Simulation summary

DFT (r2SCAN) gives SrTmCuSe3 (space group Cmcm) a d_NN(Cu–Se) of 2.44 angstrom, a d_NN(Tm–Se) of 2.82 angstrom and a d_NN(Sr–Se) of 3.11 angstrom.